formula  symmetry  theory  calculated least direct gap [eV]
VTe4  P4/mcc  HSE06  0.64